Simulation summary

| Crystal | Symmetry | Case | Theory | Volume [Å³/atom] |
|---|---|---|---|---|
| FrFe2Cl7 | C2/c | - | r2SCAN+U | 30 |
| trigonal Sr3Ca3Sn2O | P3m1, trigonal | 1/1 superlattice | MACE-MPA-0 (machine-learned potential) | 29 |
| rhombohedral SiSe | R3m, rhombohedral | - | optB86b-vdW | 21 |
| C16H12N2O4PbS | P-1 | - | r2SCAN+rVV10 | 10 |